TlB<sub>4</sub>O<sub>6</sub> (R-3) by r²SCAN -> cell volume V (hexagonal axes, Z = 6) 797.3 Å³
Ni<sub>2</sub>GaSi<sub>2</sub> (P6<sub>3</sub>/mmc) by r²SCAN -> unit cell volume 134.1 Å³, number of formula units Z 2, volume per atom 13.41 Å³